Computed values

* tetragonal Al3Zn4Rh4Ir4Ge (P-42m, No. 111): HSE06 unit-cell volume 213.5 Å³, number of formula units Z 1, volume per atom 13.34 Å³
* orthorhombic Fe2S (Pnma, No. 62): r²SCAN+rVV10 unit-cell volume 152.2 Å³, number of formula units Z 4, volume per atom 12.68 Å³
* trigonal GaNb2Ti3 (P-3m1, No. 164): r2SCAN unit-cell volume 101.4 Å³, number of formula units Z 1
* TiNbN2 (P4/mmm): r2SCAN unit-cell volume 40.72 Å³, number of atoms in the cell 4, volume per atom 10.18 Å³